Simulation summary

Crystal; Space group; Functional; Square-wire resistivity ρ (w = 8 nm, T = 300 K, SOC included) [μΩ-cm]
CHf2Tl; #194; GGA-PBEsol; 19.5